DFT results

Calculations on AlNbO$_{4}$ (Fd$\bar{3}$m) with HSE06 yield a volume of the unit cell of 581.5 Å³ and a number of formula units Z of 8.

With PBEsol, we obtain for As$_{2}$Cs$_{3}$In$_{3}$ (R$\bar{3}$m) a volume of the unit cell (hexagonal axes) of 803.0 Å³, a number of atoms in the cell of 24 and a volume per atom of 33.46 Å³.

Calculations on O$_{7}$V$_{2}$Zr (Pnnm) with r2SCAN yield a volume of the unit cell of 372.6 Å³, a number of formula units Z of 2 and a volume per atom of 18.63 Å³.

Calculations on FeCoO2 (P4/mmm) with PET-OMat-S (machine-learned potential) (remark: not the ground state) yield a volume of the unit cell of 41.06 Å³, a number of formula units Z of 1 and a volume per atom of 10.26 Å³.

Calculations on LiZn (Pm$\bar{3}$m) with LDA yield a volume of the unit cell (Z = 1) of 26.38 Å³ and a volume per atom of 13.19 Å³.

Calculations on KORb (P4/nmm) with MACE-MPA-0 (machine-learned potential) yield a volume of the unit cell of 153.8 Å³ and a number of atoms in the cell of 6.

With r²SCAN+rVV10, we obtain for CrNpSe$_{4}$Tl$_{2}$ (P2/m) a volume of the unit cell (Z = 1) of 212.5 Å³.

With HSE06, we obtain for Al$_{2}$Co$_{3}$Cu (P4mm) (remark: doubtful: it relaxed to a cell whose proportions differ from the given one's by over 8%) a volume of the unit cell of 76.35 Å³ and a number of formula units Z of 1.

Calculations on C$_{2}$In$_{2}$Sr$_{3}$Zr$_{3}$ (P$\bar{4}$m2) with LDA yield a volume of the unit cell (10 atoms) of 224.3 Å³ and a volume per atom of 22.43 Å³.

Calculations on InMg$_{2}$N (R$\bar{3}$m) with r2SCAN yield a volume of the unit cell (hexagonal axes) of 203.4 Å³, a number of formula units Z of 3 and a volume per atom of 16.95 Å³.

Calculations on Ga2Ir2MnNiTi2 (P-4m2, no. 115) with r2SCAN yield a volume of the unit cell (8 atoms) of 111.4 Å³.

Calculations on BiMg$_{3}$ (Pm$\bar{3}$m) with PBEsol yield a volume of the unit cell (Z = 1) of 94.98 Å³.

Calculations on SnGe3Si2N8 (Pm) with SevenNet-0 (machine-learned potential) yield a volume of the unit cell of 177.0 Å³ and a number of formula units Z of 1.

Calculations on CdHgSe2 (P3m1) with Stillinger-Weber (force field) yield a volume of the unit cell of 446.6 Å³ and a number of formula units Z of 4.

With r2SCAN, we obtain for Pd$_{5}$Pt$_{4}$Zn$_{4}$ (I4/m) a volume of the unit cell (Z = 2) of 376.2 Å³.

With AM05, we obtain for MgCdSSe (Pmm2) a volume of the unit cell (4 atoms) of 102.1 Å³ and a volume per atom of 25.52 Å³.

Calculations on Ag2ZnHfTe4 (I-4) with r2SCAN yield a volume of the unit cell (16 atoms) of 513.1 Å³ and a volume per atom of 32.07 Å³.

With r²SCAN+U, we obtain for FeO$_{6}$V$_{2}$ (P4$_{2}$nm) a volume of the unit cell (Z = 2) of 178.6 Å³.

Calculations on AlHgInTe$_{4}$ (I$\bar{4}$) with PBEsol yield a volume of the unit cell of 459.9 Å³ and a number of formula units Z of 2.

Calculations on Na6BiTeF (F-43m) with r2SCAN yield a volume of the unit cell of 885.6 Å³, a number of atoms in the cell of 36 and a volume per atom of 24.60 Å³.

Calculations on AgBiO$_{2}$ (C2/m) with r2SCAN yield a volume of the unit cell of 295.4 Å³ and a number of atoms in the cell of 16.

Calculations on FeGa$_{5}$Ni$_{4}$ (P4/mmm) with r2SCAN yield a volume of the unit cell (10 atoms) of 118.5 Å³.

With CHGNet 0.3.0+D3(BJ) (machine-learned potential), we obtain for O$_{2}$Sn (P6$_{3}$mc) a volume of the unit cell (6 atoms) of 79.74 Å³.

With r²SCAN+rVV10, we obtain for Ir$_{2}$MoO$_{7}$ (P2$_{1}$/c) a volume of the unit cell (80 atoms) of 886.4 Å³ and a volume per atom of 11.08 Å³.

Calculations on Cd$_{2}$KLaO$_{4}$ (P4/mmm) with PBEsol yield a volume of the unit cell of 128.2 Å³, a number of atoms in the cell of 8 and a volume per atom of 16.02 Å³.

Calculations on Cd$_{4}$STe$_{3}$ (P$\bar{4}$m2) with Stillinger-Weber (force field) yield a volume of the unit cell of 252.2 Å³ and a number of atoms in the cell of 8.

Calculations on RuSn$_{2}$ (I4/mcm) with r2SCAN yield a volume of the unit cell of 234.8 Å³ and a number of atoms in the cell of 12.

Calculations on Br$_{3}$CsGeI$_{3}$Rb (C2) with PBEsol yield a volume of the unit cell of 658.5 Å³ and a number of atoms in the cell of 18.

Calculations on PbSe$_{2}$ (Pnnm) with r²SCAN+rVV10 yield a volume of the unit cell (Z = 2) of 187.0 Å³.

Calculations on Bi$_{2}$La$_{3}$Se (P$\bar{3}$m1) with PBEsol yield a volume of the unit cell of 194.9 Å³ and a number of formula units Z of 1.

Calculations on CeN$_{2}$Sr (R$\bar{3}$m) with HSE06 yield a volume of the unit cell (hexagonal axes) of 201.7 Å³ and a number of formula units Z of 3.

Calculations on CrLiO$_{4}$V (Imma) with HSE06 yield a volume of the unit cell (Z = 4) of 279.4 Å³.